compound  symmetry  method  result
InSr₁₁Sb₉  Iba2, no. 45  r2SCAN+rVV10  hole eff. mass (a direction) 0.26 m_0; effective hole mass along the crystallographic c axis 0.44 m_0; m_h* (∥ b) 0.97 m_0
AgBi2VO6  R3  r²SCAN  hole effective mass in the ab plane 1.5 m_0; effective hole mass along the crystallographic c axis 7.5 m_0
Cs3Sc2PuTe6  C2/m  r2SCAN+rVV10  m_h* (∥ b) 0.70 m_0; hole effective mass at 3° from the a axis 1.2 m_0; hole effective mass m_h* at 3° from the (001) normal 9.6 m_0
Fe15O16  C2/m  r2SCAN+U  [101] hole mass 5.1 m_0
nchwaningite (Mn₂SiO₃(OH)₂·H₂O)  -  r2SCAN+U+rVV10  effective hole mass along the crystallographic c axis 25 m_0; hole eff. mass (a direction) 40 m_0
RhSO₄F  P-1, no. 2  r²SCAN  hole eff. mass (35° from c) 3.0 m_0; hole effective mass m_h* at 29° from the b* axis 4.9 m_0; hole effective mass at 2° from the a axis 5.9 m_0
Rh₃PbK₃O₈  R-3m, no. 166  r²SCAN  hole effective mass in the ab plane 3.1 m_0
AuNa₅Cl₄  I4/mmm, no. 139  r2SCAN+rVV10  hole effective mass in the ab plane 0.45 m_0
V₄O₅F₇  P1, no. 1  r2SCAN+U  hole eff. mass (a direction) 2.3 m_0
HfSiO4  I41/amd  r²SCAN  hole effective mass in the ab plane 1.9 m_0; effective hole mass along the crystallographic c axis 6.1 m_0
NiSO₄  P2₁/m, no. 11  r2SCAN+U+rVV10  m_h* (∥ b) 3.2 m_0; hole mass along an axis tilted 7° from [10−1] 3.9 m_0; hole mass along an axis tilted 5° from [101] 10 m_0
K₃Os(SO₂)(CN)₄·H₂O  P-1, no. 2  r2SCAN+rVV10  hole effective mass along b* 39 m_0
MnLi₂Cl₄  Imma, no. 74  r2SCAN+U  hole eff. mass (a direction) 8.0 m_0; m_h* (∥ b) 18 m_0; effective hole mass along the crystallographic c axis 29 m_0
AgAlGeTe4  I-4  r2SCAN+rVV10  hole effective mass in the ab plane 0.46 m_0; effective hole mass along the crystallographic c axis 0.55 m_0
ScPSe2S2  P-1  r2SCAN+rVV10  hole effective mass m_h* at 14° from the b* axis 0.54 m_0; hole mass along an axis tilted 20° from [101] 4.0 m_0; hole effective mass at 23° from the normal to the bc plane 6.2 m_0
Na2MgCl4  Pbam  r²SCAN  m_h* (∥ b) 2.2 m_0; hole eff. mass (a direction) 3.8 m_0; effective hole mass along the crystallographic c axis 4.9 m_0